1. L12 GaPt3: r2SCAN magnetic moment per formula unit 0.00 μB
2. Sc2Zr17Cu6Ga3Si25S4 [Amm2]: LDA net moment per formula unit 0.00 μB
3. rhombohedral Ba2HgO3 [#166]: r2SCAN+rVV10 net magnetic moment 0.00 μB/formula unit
4. triclinic BaCs4KNi6O12 [#2]: r2SCAN+U magnetic moment 0.00 μB/formula unit
5. tetragonal CaO4Ti2 [#88]: r2SCAN+U magnetic moment 0.00 μB/formula unit
6. Mn2Pt2SnSb [R3m]: PW91 (remark: another spin order may be lower) total magnetic moment 7.29 μB/formula unit
7. orthorhombic AuBr4Cs2 [#65]: r2SCAN+rVV10 magnetic moment 0.00 μB/formula unit
8. rhombohedral Co2Np [#166]: PBEsol+SOC net magnetic moment 0.00 μB/formula unit
9. Heusler MnCo2Sb [Fm-3m]: revTPSS total spin moment 6.00 μB/formula unit
10. tetragonal LuNaO2 [#141]: r2SCAN total spin moment 0.00 μB/formula unit
11. tetragonal Ga2Hf2Ti [#127]: r2SCAN+D3(BJ)-ATM (remark: other calculations of this phase find no net moment) net moment 2.11 μB/formula unit
12. monoclinic AgInMg2S4 [#8]: HSE06 net moment 0.00 μB per formula unit
13. hexagonal CTa [#194]: r2SCAN+rVV10 net moment 0.00 μB/formula unit
14. tetragonal H2HfLu2O4 [#137]: r2SCAN+rVV10 net moment 0.00 μB per formula unit
15. tetragonal Ni5Rb2Se5 [#87]: PBEsol magnetic moment per formula unit 0.00 μB
16. BaCrF4 [Fddd]: r2SCAN+U magnetic moment 4.00 μB per formula unit
17. Fe2CoPd [Pmma]: optB88-vdW (remark: another spin order may be lower) magnetic moment 7.69 μB/formula unit
18. triclinic Cl6SZr [#2]: r2SCAN+rVV10 net moment per formula unit 0.00 μB
19. cubic Cu3Gd3Sb4 [#220]: r2SCAN (remark: the magnetic order is undecided) net magnetic moment 7.0 μB/formula unit
20. monoclinic Au4CoS7Sn2 [#5]: ωB97X (remark: not the ground state) net moment 3.00 μB per formula unit
21. monoclinic Br4CuMn [#13]: r2SCAN+U+rVV10 total spin moment 4.00 μB per formula unit
22. tetragonal Br2CdSe2Zn2 [#115]: r2SCAN total magnetic moment 0.00 μB per formula unit
23. monoclinic Cu2O8Ti3 [#12]: r2SCAN+U magnetic moment 0.00 μB/formula unit
24. hexagonal N7Si4Ta [#186]: r2SCAN total magnetic moment 0.00 μB per formula unit